{"compound": "CrF3", "space_group": "R-3c, no. 167", "method": "r2SCAN+U", "energy above hull (E_hull) [meV atom⁻¹]": 0.0, "theoretical density [g/cm³]": 3.90, "measured": "density 3.8 g/cm³ (288 to 298 K)"}
{"compound": "V4O3F9", "space_group": "P1, no. 1", "method": "r2SCAN+U", "energy above hull (E_hull) [meV atom⁻¹]": 1, "theoretical density [g/cm³]": 3.49}
{"compound": "Sr2LaF7", "space_group": "P3m1, no. 156", "method": "r²SCAN", "energy above hull (E_hull) [meV atom⁻¹]": 46, "atomization energy per atom [eV per atom]": 5.67, "theoretical density [g/cm³]": 5.01}
{"compound": "KNaPbF6", "space_group": "P-31c, no. 163", "method": "r²SCAN", "energy above hull (E_hull) [meV atom⁻¹]": 18, "atomization energy per atom [eV per atom]": 3.70, "theoretical density [g/cm³]": 3.93, "energy of formation including the spin-orbit interaction [eV per atom]": -2.556}
{"compound": "FrCaBO3", "space_group": "P213, no. 198", "method": "r²SCAN", "energy above hull (E_hull) [meV atom⁻¹]": 0.0, "theoretical density [g/cm³]": 4.82, "energy of formation including the spin-orbit interaction [eV per atom]": -2.749}
{"compound": "Pa2O5H2", "space_group": "Cmmm, no. 65", "method": "r²SCAN", "energy above hull (E_hull) [meV atom⁻¹]": 75, "atomization energy per atom [eV per atom]": 6.43, "theoretical density [g/cm³]": 6.91, "energy of formation including the spin-orbit interaction [eV per atom]": -2.940}
{"compound": "K5SnAs3", "space_group": "P21/c, no. 14", "method": "r2SCAN+rVV10", "energy above hull (E_hull) [meV atom⁻¹]": 0.0, "atomization energy per atom [eV per atom]": 2.51, "theoretical density [g/cm³]": 3.14, "energy of formation including the spin-orbit interaction [eV per atom]": -0.589}
{"compound": "CuHg2NiF8", "space_group": "P-1, no. 2", "method": "r2SCAN+U", "energy above hull (E_hull) [meV atom⁻¹]": 53, "theoretical density [g/cm³]": 7.12, "energy of formation including the spin-orbit interaction [eV per atom]": -1.797}
{"compound": "RbLiPbO2", "space_group": "C2/m, no. 12", "method": "r2SCAN+rVV10", "energy above hull (E_hull) [meV atom⁻¹]": 26, "atomization energy per atom [eV per atom]": 3.82, "theoretical density [g/cm³]": 5.76, "energy of formation including the spin-orbit interaction [eV per atom]": -1.539}
{"compound": "Rb2LiCuH4", "space_group": "Fddd, no. 70", "method": "r²SCAN", "energy above hull (E_hull) [meV atom⁻¹]": 0.0, "atomization energy per atom [eV per atom]": 2.32, "theoretical density [g/cm³]": 2.89}
{"compound": "KMnClF2", "space_group": "P4/mmm, no. 123", "method": "r2SCAN+U", "energy above hull (E_hull) [meV atom⁻¹]": 65, "theoretical density [g/cm³]": 3.04}
{"compound": "KVPO4·H2O", "space_group": "Pmn21", "method": "r2SCAN+U", "energy above hull (E_hull) [meV atom⁻¹]": 20, "theoretical density [g/cm³]": 3.01}